First-principles data

| compound | space group | method | remark | result |
|---|---|---|---|---|
| CuIn2PS2 | I-4m2 | DFT (r2SCAN) | - | net moment per formula unit 0.00 μB |
| LaSb3S6 | P21/m | DFT (r2SCAN) | - | total magnetic moment 0.00 μB per formula unit |
| TbPd4In3 | P4/mmm | DFT-PBE | 4f moments left out | total spin moment 0.00 μB per formula unit |
| Fe2CoPd | P4/mmm | r2SCAN+rVV10 | another spin order may be lower | magnetic moment 7.91 μB/formula unit |